Computed values

Formula & Symmetry & Theory & Calculated energy band gap [eV] \\
\hline
AuBPAs & Pmm2 & HSE06 & 0.00 \\